Sr3NiPtO6 (R-3c), (10-11) surface plane, outermost layer Sr, subsurface O, from the bulk band edges by HSE06 hybrid DFT → surface electron affinity 0.4 eV
Ag2ZnSnS4 (I-4), temperature: 300, grain: 20 by Boltzmann equation in PET-MAD, on a structure that the potential relaxed and DFT didn't → κl,avg (grain size 20 nm, 300 K, MLIP-BTE) 0.478 W/(m K)
C11H13NO2 (C2) by r²SCAN+rVV10 → hull distance 185 meV per atom, cohesion energy 4.83 eV/atom, calculated density 1.42 g/cm3
Ta2NbMo3 (P4/mmm) by r2SCAN meta-GGA → partial DOS of Ta 5d states at EF per eV and Ta atom 0.36, partial DOS of Nb 4d states at EF per eV and Nb atom 0.38, partial DOS of Mo 4d states at EF per eV and Mo atom 0.53
Chevrel-phase MgMo3Se4 (P-1), (100) surface by r2SCAN meta-GGA (remark: on (100), next to Mg and Se) → dissociative adsorption barrier of gas-phase H2 (r2SCAN) 1.96 eV, energy barrier for H2 dissociation from the molecularly adsorbed state (r²SCAN) 2.26 eV, DFT-r2SCAN transition-state energy for bond cleavage in H2 1.96 eV, dissociative chemisorption energy of H2 with fragments on neighbouring sites at the r²SCAN level 1.91 eV
PdTa2O6 (P42/mnm), on the lattice of NiTa2O6 by EV93 (remark: doubtful: a missing or small moment may come from starting with too little spin, or none) → D(E) averaged from about 0.4 eV below to about 0.4 eV above EF 0.460 states/eV per atom
Sr2Ge (Fm-3m) by r2SCAN meta-GGA → shear modulus G 19 GPa, Young's modulus (Y) 48 GPa
Cs2SiB4S9 (C2) by r²SCAN+rVV10 → B–S nearest-neighbor distance 1.79 Å, Si–S nearest-neighbor distance 2.13 Å, Cs–S nearest-neighbor distance 3.48 Å
CaMn3Cl8 (R-3m) by r²SCAN+U+rVV10 → net spin moment 0.0 μ_B/atom
LaCu2In3 (P6/mmm) by HSE06 hybrid DFT → ΔEf -0.4 eV/atom
La2Au6Sn (P-3m1) by r2SCAN meta-GGA → unscreened plasma energy of the conduction electrons 3.89 eV, smallest principal Drude plasma energy ħω_p 3.17 eV, lowest volume plasmon energy Ep 10.92 eV, −Re(ε)/Im(ε) at a wavelength of 633 nm 0.35, fraction of incident sunlight absorbed by an opaque specimen 36 %, T_lum (film thickness 10 nm) 27 %
Cu3In (P63/mmc) by HSE06 hybrid DFT → D(E) averaged from about 0.2 eV below to about 0.2 eV above EF 0.278 states/eV per atom